Computed values

When ruthenium cobalt nickel silicide (RuCo2NiSi8) (P2/m) is calculated with DFT (PBEsol), the volume of the unit cell (12 atoms) is 157.8 Å³ and the volume per atom is 13.15 Å³.

When intermetallic CoPd2Ni (R3m) is calculated with DFT (PBEsol), the volume of the unit cell (hexagonal axes) is 305.7 Å³ and the number of formula units Z is 6.

We ran MACE-MPA-0 (machine-learned potential) on intermetallic Ti2TaRh3 (P4/mmm) and found that its volume of the unit cell is 91.26 Å³ and its number of formula units Z is 1.

We ran r2SCAN meta-GGA on scandium copper beryllium phosphide (ScCuBeP2) (P3m1) and found that its volume of the unit cell is 74.65 Å³ and its number of formula units Z is 1.

When intermetallic NbAg (P4/nmm) is calculated with DFT (PBE), the volume of the unit cell (Z = 2) is 73.33 Å³.

We ran r2SCAN+rVV10 on thallium barium plutonium bromide (Tl2BaPuBr8) (P2/m) and found that its volume of the unit cell is 427.9 Å³ and its number of formula units Z is 1.

We ran PET-OMat-S (machine-learned potential) on GaGeP (P3m1) and found that its volume of the unit cell (6 atoms) is 131.4 Å³ and its volume per atom is 21.90 Å³.

When strontium bismuth tantalum oxide (Sr2BiTaO6) (P4/mmm) is calculated with MACE-MPA-0 (machine-learned potential), the volume of the unit cell (10 atoms) is 156.4 Å³.

We ran r2SCAN+rVV10 on RuPo2 (C2/m) and found that its volume of the unit cell (Z = 6) is 472.7 Å³.

We ran DFT (PBEsol) on ScAuSnS4 (Imma) and found that its volume of the unit cell (28 atoms) is 599.7 Å³ and its volume per atom is 21.42 Å³.

When CaSi2 (P4332) is calculated with r2SCAN meta-GGA, the volume of the unit cell is 256.8 Å³ and the number of formula units Z is 4.

When TiPN3 (C2/c) is calculated with r2SCAN meta-GGA, the volume of the unit cell is 393.2 Å³, the number of atoms in the cell is 40 and the volume per atom is 9.830 Å³.

When CdAl4Sb4S (R3m) is calculated with PET-OMat-S (machine-learned potential), the volume of the unit cell (hexagonal axes) is 883.3 Å³, the number of atoms in the cell is 30 and the volume per atom is 29.44 Å³.

When NbPSe (Immm) is calculated with SevenNet-0 (machine-learned potential), the volume of the unit cell is 218.2 Å³ and the number of atoms in the cell is 12.

When Pb2CuO2Cl2 (I4/mmm) is calculated with rev-vdW-DF2, the volume of the unit cell (Z = 2) is 254.3 Å³.

We ran r2SCAN meta-GGA on intermetallic Fe9Al (P4/mmm) and found that its volume of the unit cell is 119.3 Å³, its number of formula units Z is 1 and its volume per atom is 11.93 Å³.

When intermetallic Ta3Be2 (P4/mbm) is calculated with r2SCAN meta-GGA, the volume of the unit cell (10 atoms) is 140.7 Å³.

When tantalum copper germanide (Ta5CuGe2) (I4/mcm) is calculated with r2SCAN meta-GGA, the volume of the unit cell (32 atoms) is 522.6 Å³.

When intermetallic Ni2CoAl3 (P4/mmm) is calculated with DFT (PBEsol), the volume of the unit cell (6 atoms) is 69.47 Å³.

We ran r2SCAN meta-GGA on intermetallic HfScNb2 (Cmm2) and found that its volume of the unit cell is 163.8 Å³, its number of formula units Z is 2 and its volume per atom is 20.48 Å³.

We ran SCAN on intermetallic MgAuBi (P63/mmc) and found that its volume of the unit cell (Z = 2) is 133.6 Å³.

We ran r2SCAN meta-GGA on MgCdZn3S5 (R3m) and found that its volume of the unit cell (hexagonal axes) is 638.0 Å³ and its number of formula units Z is 3.

When H2Cl2O5 (P1) is calculated with r2SCAN+D4, the volume of the unit cell is 123.2 Å³, the number of atoms in the cell is 9 and the volume per atom is 13.69 Å³.

We ran r2SCAN+rVV10 on Rb2Mg(CO3)2 (R-3m) and found that its volume of the unit cell (hexagonal axes, 33 atoms) is 422.1 Å³.